| formula | symmetry | system | theory | remark | top zone-centre optical mode [1/cm] |
|---|---|---|---|---|---|
| ordered ZnGeP<sub>1.5</sub>Sb<sub>0.5</sub> | C2 | lattice parameters set to Zn<sub>2</sub>Ge<sub>2</sub>P<sub>3</sub>As values | r2SCAN meta-GGA | without LO-TO splitting | 402 |
| SbTeSe3 | P21/m | - | r²SCAN+rVV10 | has imaginary modes; without LO-TO splitting | 235 |
| Sr<sub>2</sub>PtAlO<sub>6</sub> | P-1 | - | r2SCAN meta-GGA | without LO-TO splitting | 798 |
| SrAsH | P2<sub>1</sub>/m | - | HSE06 hybrid DFT | without LO-TO splitting | 2002 |
| tin monoxide | Pmn2<sub>1</sub> | (001)-plane biaxial strain: +1% | DFT-LDA | doubtful: it relaxed to a cell whose proportions differ from the given one's by over 8%; without LO-TO splitting | 482 |
| In<sub>10</sub>PN | P2/m | - | DFT (PBEsol) | doubtful: the cells may differ in a second way, such as a distortion that only some of them made, so their differences needn't come from the stated change; without LO-TO splitting | 342 |
| CaYIr<sub>4</sub> | F-43m | (001)-plane biaxial strain: +3%, cell clamped out of plane | PET-OMat-S (machine-learned potential) | without LO-TO splitting | 206 |
| orthorhombic germanium monosulfide | Pnma | +1.6% uniaxial deformation along [001] | r²SCAN+rVV10 | without LO-TO splitting | 340 |